AgAl3Bi2Se2 in #115 / sX-LDA (remark: doubtful: the gap is so narrow that the bands may be crossed or inverted) / computed direct gap Eg,dir 0.026 eV
B5N4P in I-4, +2.4% uniaxial strain along [001], other dimensions held / SOGGA11-X / computed direct gap Eg,dir 6.672 eV
GeClBr in C2/m / r2SCAN-L / computed direct gap Eg,dir 2.697 eV
iodine monobromide (IBr) in #14 / HSE06+D3(BJ) (remark: doubtful: it relaxed to a cell whose proportions differ from the given one's by over 8%) / computed direct gap Eg,dir 2.719 eV